First-principles data

monoclinic Na3SiSe4 [P21/c, #14], arsenic dopant on a selenium site, site 4e at 0.48 0.15 0.22, in the growth that favours it most by r2SCAN+rVV10 with HSE06 band edges -> defect formation energy at the valence band maximum (q = +1) 0.83 eV, defect formation energy at the valence band maximum (q = 0) 1.40 eV, defect formation energy at the valence band maximum (q = -1) 2.94 eV
scheelite-type SrZnF4, strontium-on-zinc antisite, in the growth that favours it most by r2SCAN with HSE06 band edges -> defect formation energy at the valence band maximum (q = +1) -1.09 eV, defect formation energy at the valence band maximum (q = 0) 0.73 eV
monoclinic silver selenite [P21/c, #14], vacant oxygen site, site 4e at 0.31 0.22 0.81, in equilibrium with the phases into which the crystal would decompose by r2SCAN with HSE06 band edges (remark: further charges may be stable; From another starting structure this defect rearranged the whole cell, so a lower form exists, its energies are upper limits, and its levels may be wrong) -> defect formation energy at the valence band maximum (q = +2) -0.96 eV, defect formation energy at the valence band maximum (q = +1) 0.07 eV, defect formation energy at the valence band maximum (q = 0) 1.54 eV
rhombohedral Ba3Al3As5 [R-3c, #167], magnesium dopant on an aluminum site, site 18e at 0.27 0 0.25, in the growth that favours it most by r2SCAN+rVV10 with HSE06 band edges -> defect formation energy at the valence band maximum (q = +1) 0.84 eV, defect formation energy at the valence band maximum (q = 0) 0.79 eV, defect formation energy at the valence band maximum (q = -1) 0.92 eV
orthorhombic BaZn2Si2O7 [Cmcm, #63], vacant barium site, in the growth that favours it most by r2SCAN with HSE06 band edges (remark: further charges may be stable) -> defect formation energy at the valence band maximum (q = -1) 5.53 eV, defect formation energy at the valence band maximum (q = -2) 7.42 eV
triclinic Sr4Hf3SnO12 [P-1, #2], hydrogen interstitial, in the growth that favours it most by r2SCAN with HSE06 band edges -> defect formation energy at the valence band maximum (q = +1) -1.69 eV, defect formation energy at the valence band maximum (q = -1) 6.63 eV
C6H3N2SBr [P-1], P on N's site, site 2i at 0.36 0.05 0.69, in equilibrium with the phases into which the crystal would decompose by r2SCAN+rVV10 with HSE06 band edges -> defect formation energy at the valence band maximum (q = +1) 2.11 eV, defect formation energy at the valence band maximum (q = 0) 1.83 eV
orthorhombic strontium stannate [Imma, #74], samarium dopant on a strontium site, in the growth that favours it most by r2SCAN with HSE06 band edges (remark: further charges may be stable; The perfect crystal gains by a distortion that a defect or a carrier set off in another calculation, so it is probably unstable at 0 K, and these numbers are for the undistorted form) -> defect formation energy at the valence band maximum (q = +1) -2.69 eV, defect formation energy at the valence band maximum (q = 0) 0.77 eV
orthorhombic ordered InAs0.25P0.75 [Amm2, #38], oxygen dopant on a phosphorus site, site 4d at 0 0.25 0.62, in the growth that favours it most by r2SCAN+rVV10 with HSE06 band edges -> defect formation energy at the valence band maximum (q = +1) 0.95 eV, defect formation energy at the valence band maximum (q = 0) 1.84 eV, defect formation energy at the valence band maximum (q = -1) 3.00 eV
HT-clinoenstatite magnesium metasilicate, fluorine dopant on an oxygen site, site 8f at 0.12 0.25 0.16, in the growth that favours it most by r2SCAN with HSE06 band edges -> defect formation energy at the valence band maximum (q = +1) -2.80 eV, defect formation energy at the valence band maximum (q = 0) 2.94 eV, defect formation energy at the valence band maximum (q = -1) 8.30 eV
NdGa3(BO3)4 [R32], N on O's site, site 9e at 0.59 0 0.5, in the growth that favours it most by r2SCAN with HSE06 band edges (remark: further charges may be stable) -> defect formation energy at the valence band maximum (q = 0) 2.63 eV, defect formation energy at the valence band maximum (q = -1) 4.98 eV
monoclinic Zn4V2O9 [P21, #4], hydrogen interstitial, in the growth that favours it most by r2SCAN with HSE06 band edges -> defect formation energy at the valence band maximum (q = +1) -1.96 eV, defect formation energy at the valence band maximum (q = 0) 1.05 eV, defect formation energy at the valence band maximum (q = -1) 5.46 eV
orthorhombic Ba2VN3 [Cmce, #64], native nitrogen interstitial, in the growth that favours it most by r2SCAN with HSE06 band edges (remark: further charges may be stable) -> defect formation energy at the valence band maximum (q = +1) 1.41 eV, defect formation energy at the valence band maximum (q = 0) 1.88 eV, defect formation energy at the valence band maximum (q = -1) 3.61 eV
PtO2 [P63mc], interstitial H, in equilibrium with the phases into which the crystal would decompose by r2SCAN+rVV10 with HSE06 band edges -> defect formation energy at the valence band maximum (q = +1) -0.50 eV, defect formation energy at the valence band maximum (q = 0) 1.58 eV, defect formation energy at the valence band maximum (q = -1) 4.24 eV
orthorhombic BaAuSF [Cmme, #67], potassium dopant on a barium site, in the growth that favours it most by r2SCAN with HSE06 band edges -> defect formation energy at the valence band maximum (q = 0) 0.48 eV, defect formation energy at the valence band maximum (q = -1) 0.53 eV
orthorhombic osmium sesquisilicide [Pbcn, #60], antimony dopant on a silicon site, site 8d at 0.13 0.4 0.4, in the growth that favours it most by r2SCAN with HSE06 band edges -> defect formation energy at the valence band maximum (q = +1) 0.40 eV, defect formation energy at the valence band maximum (q = 0) 1.82 eV